According to r2SCAN, Pb2MnHfO6 in Fm-3m has a J_s of 0.00 T. At the PBEsol level, TiRhNiAl in P4mm, #99 shows a ρ_calc of 7.438 g/cc, a mean nearest-neighbor separation of 2.553 angstrom, a unit cell dimension a of 2.955 angstrom, a lattice parameter c of 6.045 angstrom and an average distance from the Ni site to its 8 nearest neighbors of 2.542 angstrom. At the LDA level, NaHF2 in R-3m, #166 shows a min. optical phonon freq. at Γ (imag. as negative) of 169.5 cm-1. According to r2SCAN, TiSi2O6 in Fdd2, #43 has a formation energy per atom of -3.06 eV per atom.